r²SCAN+U run on Fe2 La1 O5 Ra1 (space group Pmma) finished: conventional cell volume = 254.7 Å³, number of formula units Z = 2
hybrid DFT (HSE06) run on β-zinc diphosphate finished: cell volume = 239.1 Å³, number of atoms in the cell = 22, volume per atom = 10.87 Å³
DFT (r2SCAN) run on Al1 Hf1 Zn1 (space group Imma) finished: cell volume = 198.4 Å³, number of formula units Z = 4
DFT (PBEsol) run on RbLiS (space group P4/nmm) finished: cell volume (6 atoms) = 136.9 Å³
PET-OMat-S (machine-learned potential) run on Co1 S2 Sr1 (space group P4/nmm) finished: unit cell volume = 159.1 Å³, number of atoms in the cell = 8, volume per atom = 19.89 Å³
r²SCAN+rVV10 run on Nb1 Se3 Te3 Zr2 (space group P3m1) finished: volume of the conventional unit cell (9 atoms) = 241.9 Å³
DFT (PBEsol) run on La2 O2 Si1 (space group I4/mmm) finished: unit cell volume = 213.0 Å³, number of atoms in the cell = 10
MACE-MPA-0 (machine-learned potential) run on Ag1 Co1 (space group R-3m) finished: unit cell volume (hexagonal axes) = 87.85 Å³, number of atoms in the cell = 6
PET-OMat-S+D3(BJ) (machine-learned potential) run on Cu2SO4 (space group Fddd) finished: unit-cell volume = 704.4 Å³, number of atoms in the cell = 56
rMS-RPBEl run on Pd1 V1 (space group P4/mmm) finished: cell volume = 27.75 Å³, number of atoms in the cell = 2
LAK run on Sn1 Sr1 (space group Cmcm) finished: volume of the unit cell = 290.0 Å³, number of atoms in the cell = 8
DFT (PBEsol) run on NaCl-type thulium monoarsenide finished: unit cell volume (Z = 4) = 185.8 Å³